DFT results

r²SCAN predicts that Al$_{4}$RuNiY$_{2}$ (Amm2) (remark: metallic, and in good metals electrons carry most of the heat) has a bulk-to-shear modulus ratio of 1.85, a speed of longitudinal sound waves of 5.67 km/s, a transverse sound velocity of 3.18 km/s, an average speed of sound of 3.54 km/s, a Debye temperature of 400 K and an amorphous limit of the lattice thermal conductivity of 0.96 W/(m K). r²SCAN gives Au$_{5}$Mg$_{4}$Y (P4/mmm) (remark: metallic, and in good metals electrons carry most of the heat) a bulk-to-shear modulus ratio of 2.65, a speed of longitudinal sound waves of 3.60 km/s, a transverse sound velocity of 1.80 km/s, an average speed of sound of 2.02 km/s, a Debye temperature of 227 K and an amorphous limit of the lattice thermal conductivity of 0.57 W/(m K). r²SCAN+rVV10 gives GaAgP$_{2}$S$_{6}$ (C2) a bulk-to-shear modulus ratio of 1.87, a speed of longitudinal sound waves of 4.14 km/s, a transverse sound velocity of 2.31 km/s, an average speed of sound of 2.58 km/s, a Debye temperature of 280 K and an amorphous limit of the lattice thermal conductivity of 0.65 W/(m K). r²SCAN gives Sn$_{2}$PdSr (Cmcm) (remark: metallic, and in good metals electrons carry most of the heat) a bulk-to-shear modulus ratio of 2.50, a speed of longitudinal sound waves of 3.46 km/s, a transverse sound velocity of 1.77 km/s, an average speed of sound of 1.98 km/s, a Debye temperature of 200 K and an amorphous limit of the lattice thermal conductivity of 0.45 W/(m K). r²SCAN predicts that Mg$_{4}$SiS$_{6}$ (Cc) has a bulk-to-shear modulus ratio of 1.94, a speed of longitudinal sound waves of 5.58 km/s, a transverse sound velocity of 3.08 km/s, an average speed of sound of 3.43 km/s, a Debye temperature of 367 K and an amorphous limit of the lattice thermal conductivity of 0.84 W/(m K). r²SCAN+rVV10 predicts that Re2O4Cl5 (P1) has a bulk-to-shear modulus ratio of 1.89, a speed of longitudinal sound waves of 2.25 km/s, a transverse sound velocity of 1.26 km/s, an average speed of sound of 1.40 km/s, a Debye temperature of 149 K and an amorphous limit of the lattice thermal conductivity of 0.34 W/(m K). r²SCAN predicts that Zn$_{17}$Lu$_{2}$ (R$\bar{3}$m) (remark: metallic, and in good metals electrons carry most of the heat) has a bulk-to-shear modulus ratio of 1.59, a speed of longitudinal sound waves of 4.62 km/s, a transverse sound velocity of 2.70 km/s, an average speed of sound of 3.00 km/s, a Debye temperature of 361 K and an amorphous limit of the lattice thermal conductivity of 0.91 W/(m K). r²SCAN gives IrCo$_{5}$ (C2/m) (remark: metallic, and in good metals electrons carry most of the heat) a bulk-to-shear modulus ratio of 2.36, a speed of longitudinal sound waves of 5.45 km/s, a transverse sound velocity of 2.83 km/s, an average speed of sound of 3.17 km/s, a Debye temperature of 416 K and an amorphous limit of the lattice thermal conductivity of 1.2 W/(m K). r²SCAN predicts that Pt9CuAl2 (P4/mmm) (remark: metallic, and in good metals electrons carry most of the heat) has a bulk-to-shear modulus ratio of 2.86, a speed of longitudinal sound waves of 4.51 km/s, a transverse sound velocity of 2.20 km/s, an average speed of sound of 2.47 km/s, a Debye temperature of 301 K and an amorphous limit of the lattice thermal conductivity of 0.83 W/(m K). r²SCAN gives InMgBi$_{2}$O$_{6}$ (R3) a bulk-to-shear modulus ratio of 2.28, a speed of longitudinal sound waves of 4.81 km/s, a transverse sound velocity of 2.53 km/s, an average speed of sound of 2.83 km/s, a Debye temperature of 354 K and an amorphous limit of the lattice thermal conductivity of 0.97 W/(m K). r²SCAN gives Fe$_{2}$ZrScGe$_{2}$C (Cm) (remark: metallic, and in good metals electrons carry most of the heat) a bulk-to-shear modulus ratio of 1.74, a speed of longitudinal sound waves of 6.11 km/s, a transverse sound velocity of 3.48 km/s, an average speed of sound of 3.87 km/s, a Debye temperature of 470 K and an amorphous limit of the lattice thermal conductivity of 1.2 W/(m K). r²SCAN predicts that TiHfCSe (P6$_{3}$mc) (remark: metallic, and in good metals electrons carry most of the heat) has a bulk-to-shear modulus ratio of 1.39, a speed of longitudinal sound waves of 6.03 km/s, a transverse sound velocity of 3.65 km/s, an average speed of sound of 4.04 km/s, a Debye temperature of 491 K and an amorphous limit of the lattice thermal conductivity of 1.2 W/(m K). r²SCAN gives NiLa$_{2}$Si (P2$_{1}$/m) (remark: metallic, and in good metals electrons carry most of the heat) a bulk-to-shear modulus ratio of 3.28, a speed of longitudinal sound waves of 3.36 km/s, a transverse sound velocity of 1.56 km/s, an average speed of sound of 1.76 km/s, a Debye temperature of 179 K and an amorphous limit of the lattice thermal conductivity of 0.42 W/(m K). r²SCAN+U predicts that GaCrSnO6 (P42nm) has a bulk-to-shear modulus ratio of 2.06, a speed of longitudinal sound waves of 7.59 km/s, a transverse sound velocity of 4.12 km/s, an average speed of sound of 4.60 km/s, a Debye temperature of 627 K and an amorphous limit of the lattice thermal conductivity of 1.8 W/(m K). r²SCAN+rVV10 predicts that La$_{4}$AsTe$_{3}$ (R$\bar{3}$m) (remark: metallic, and in good metals electrons carry most of the heat) has a bulk-to-shear modulus ratio of 2.01, a speed of longitudinal sound waves of 4.02 km/s, a transverse sound velocity of 2.20 km/s, an average speed of sound of 2.45 km/s, a Debye temperature of 228 K and an amorphous limit of the lattice thermal conductivity of 0.46 W/(m K). r²SCAN predicts that CsIO$_{4}$ (Pnma) has a bulk-to-shear modulus ratio of 2.25, a speed of longitudinal sound waves of 2.51 km/s, a transverse sound velocity of 1.33 km/s, an average speed of sound of 1.48 km/s, a Debye temperature of 160 K and an amorphous limit of the lattice thermal conductivity of 0.38 W/(m K). r²SCAN predicts that Ag$_{4}$Cu (I4/mmm) (remark: metallic, and in good metals electrons carry most of the heat) has a bulk-to-shear modulus ratio of 3.40, a speed of longitudinal sound waves of 3.90 km/s, a transverse sound velocity of 1.79 km/s, an average speed of sound of 2.02 km/s, a Debye temperature of 238 K and an amorphous limit of the lattice thermal conductivity of 0.65 W/(m K). r²SCAN predicts that PdScAs (Pnma) (remark: metallic, and in good metals electrons carry most of the heat) has a bulk-to-shear modulus ratio of 2.18, a speed of longitudinal sound waves of 5.37 km/s, a transverse sound velocity of 2.86 km/s, an average speed of sound of 3.20 km/s, a Debye temperature of 370 K and an amorphous limit of the lattice thermal conductivity of 0.93 W/(m K). r²SCAN+rVV10 predicts that Cu$_{2}$CsBrCl$_{2}$ (P2$_{1}$/m) has a bulk-to-shear modulus ratio of 2.34, a speed of longitudinal sound waves of 2.71 km/s, a transverse sound velocity of 1.41 km/s, an average speed of sound of 1.58 km/s, a Debye temperature of 160 K and an amorphous limit of the lattice thermal conductivity of 0.36 W/(m K). r²SCAN predicts that SnPd$_{4}$Sr$_{2}$As$_{3}$ (P$\bar{4}$m2) (remark: metallic, and in good metals electrons carry most of the heat) has a bulk-to-shear modulus ratio of 3.52, a speed of longitudinal sound waves of 4.07 km/s, a transverse sound velocity of 1.85 km/s, an average speed of sound of 2.08 km/s, a Debye temperature of 226 K and an amorphous limit of the lattice thermal conductivity of 0.57 W/(m K). r²SCAN+U predicts that CrSr$_{3}$Sb$_{2}$O$_{9}$ (P$\bar{3}$m1) (remark: metallic, and in good metals electrons carry most of the heat) has a bulk-to-shear modulus ratio of 1.68, a speed of longitudinal sound waves of 6.92 km/s, a transverse sound velocity of 3.99 km/s, an average speed of sound of 4.43 km/s, a Debye temperature of 561 K and an amorphous limit of the lattice thermal conductivity of 1.5 W/(m K). r²SCAN gives GaNdGe$_{2}$O$_{7}$ (P2$_{1}$/c) a bulk-to-shear modulus ratio of 2.35, a speed of longitudinal sound waves of 6.33 km/s, a transverse sound velocity of 3.30 km/s, an average speed of sound of 3.69 km/s, a Debye temperature of 474 K and an amorphous limit of the lattice thermal conductivity of 1.3 W/(m K). r²SCAN gives CaMgAgSn2 (I-4m2) (remark: metallic, and in good metals electrons carry most of the heat) a bulk-to-shear modulus ratio of 2.22, a speed of longitudinal sound waves of 3.91 km/s, a transverse sound velocity of 2.07 km/s, an average speed of sound of 2.32 km/s, a Debye temperature of 235 K and an amorphous limit of the lattice thermal conductivity of 0.52 W/(m K). r²SCAN+rVV10 gives C20H22O4 (C2) a bulk-to-shear modulus ratio of 2.47, a speed of longitudinal sound waves of 3.68 km/s, a transverse sound velocity of 1.89 km/s, an average speed of sound of 2.11 km/s, a Debye temperature of 304 K and an amorphous limit of the lattice thermal conductivity of 0.97 W/(m K).